First-principles data

crystal & space group & case & functional & remark & result \\
\hline
Ba$_{2}$AgGa$_{3}$Al$_{4}$ & P$\bar{4}$m2 & - & r2SCAN meta-GGA & - & intensity reflection coefficient at 450 nm 58 %; intensity reflection coefficient at 550 nm 58 %; intensity reflection coefficient at 633 nm 57 %; intensity reflection coefficient at 650 nm 57 % \\
Mg$_{3}$Se$_{2}$S & Cc & antisite Se on the S sublattice (Se$_{S}$), in the growth limit that most favours this defect & r2SCAN+rVV10 with HSE06 band edges & - & defect formation energy at mid-gap -0.07 eV \\
ordered MgBr$_{0.5}$Cl$_{1.5}$ & R$\bar{3}$m & native Cl interstitial (Cl$_{i}$) & DD-RSH-CAM & - & (0/+1) CTL above the VBM 2.98 eV; (0/+1) CTL below the CBM 5.44 eV; (-1/0) CTL above the VBM 3.57 eV; (-1/0) CTL below the CBM 4.85 eV \\
ordered Ga$_{0.25}$Al$_{0.75}$Sb & P$\bar{4}$3m & - & r2SCAN+rVV10 & - & mass-specific heat capacity at room temperature 0.289 J/(g K) \\
Ta$_{4}$MoReN$_{4}$(0 0 1) surface & P4/mmm & - & r2SCAN meta-GGA & - & surface energy per unit area 1.5 J/m² \\
Mn$_{2}$HfTe$_{4}$ & C2/m & - & r2SCAN+rVV10 & - & rms displacement of Te along the a axis at 298 K 0.102 Å; b-axis RMS displacement of Te at 298 K 0.101 Å; root mean square atomic displacement (Te, ∥ c, 298 K) 0.098 Å \\
Ba3SrCa2Te6 & C2/m & - & r2SCAN+rVV10 & - & pressure derivative of the band gap -67.7 meV/GPa; computed band gap volume deformation potential 2.42 eV; computed V(∂E$_{g}$^dir/∂V) 2.20 eV; bulk modulus of elasticity 35.7 GPa \\
YAsO$_{3}$ & P2$_{1}$/m & - & r2SCAN meta-GGA & - & E$_{hull}$ 88 meV atom⁻¹; cohesive energy of the solid 5.68 eV/atom; density 5.60 g/cm³ \\
Ca3MgO4 & Cmmm & N on O's site, site 4h at 0.26 0 0.5 & r2SCAN with HSE06 band edges & further charges may be stable & unpaired-electron count n$_{unp}$ at a net charge of +2 1; unpaired-electron count n$_{unp}$ at a net charge of 0 1; unpaired-electron count n$_{unp}$ at a net charge of -1 0.00 \\
LaInPo2 & Amm2 & - & r2SCAN+rVV10 & - & hole effective mass along the a axis 0.11 mₑ; hole effective mass along [010] 0.17 mₑ; hole effective mass along the c axis 2.1 mₑ \\
NdSF & P4/nmm & P on S's site, in the growth that favours it most & r2SCAN with HSE06 band edges & - & defect formation energy at mid-gap 1.34 eV \\
Sr$_{3}$Pt$_{2}$In$_{3}$ & C2/m & - & r2SCAN meta-GGA & - & spectral extent of optical hyperbolicity 0.00 eV; ⟨ε$_{2}$^inter⟩ (800–2500 nm) 36 \\
LiTl(100) (Pm$\bar{3}$m)/HfO$_{2}$(10$\bar{1}$) (P2$_{1}$/c) interface & - & - & r2SCAN+rVV10 with HSE06 band edges & this method failed a lab check: a barrier's change between two metals on one substrate & Φ$_{Bn}$ 0.84 eV; Φ$_{Bp}$ 4.83 eV \\
C$_{8}$H$_{8}$O$_{2}$ & P2$_{1}$/c & O-site Cl (Cl$_{O}$), Wyckoff position 4e at (0.11, 0.05, 0.87) & r2SCAN+rVV10 with HSE06 band edges & further charges may be stable & (0/+1) CTL above the VBM 2.06 eV; (0/+1) CTL below the CBM 1.63 eV \\
beta-Ca$_{2}$(SO$_{4}$)$_{2}$·H$_{2}$O & - & - & r2SCAN meta-GGA & - & hole effective mass along the c axis 38 mₑ \\
AcSn5 & Immm & - & r2SCAN meta-GGA & - & mean formation energy of a set of vacancies 0.36 eV \\
BeZn$_{4}$Se$_{2}$Te$_{3}$ & Cm & at p = 3 GPa & N12 & - & mean atomic volume 23 A^3/atom \\
Y$_{2}$ScAgO & P4/mmm & - & r2SCAN meta-GGA & - & enthalpy of formation -1.4 eV/atom \\
FeNiAl$_{2}$ & P4/mmm & - & GGA-PBEsol & - & mean atomic volume 12 A^3/atom \\
RbSbV$_{2}$O$_{6}$ & I$\bar{4}$2m & at p = 6 GPa & GGA-PBEsol & - & electronic density of states near the Fermi level (within about 0.2 eV) 0.404 states/eV per atom; spin polarization near E$_{F}$ -2.42 %; maximum local spin moment 0.160 μB \\
In$_{3}$Al$_{3}$PSb$_{5}$ & Pmm2 & cell parameters taken from In$_{3}$Ga$_{3}$PSb$_{5}$ & HSE06 hybrid DFT & - & electronic density of states near the Fermi level (within about 0.4 eV) 0.328 states/eV per atom \\
CuS$_{2}$O$_{7}$ & P$\bar{1}$ & - & r2SCAN meta-GGA & - & electron effective mass at 4° from [11$\bar{1}$] 40 mₑ \\
Ni$_{2}$CuGa & P4/mmm & - & PET-OMat-S (machine-learned potential) & - & lowest ω$_{opt}$(Γ) (< 0 if imaginary) 150.3 1/cm \\
Zr5Ge2Te2 & Cmce & - & r2SCAN meta-GGA & - & Fermi-level DOS including spin-orbit effects 0.39 per eV per atom \\